First-principles data

ScAsTe3 [P21/m], (001) surface by r2SCAN+rVV10 => surface energy 0.15 J/m2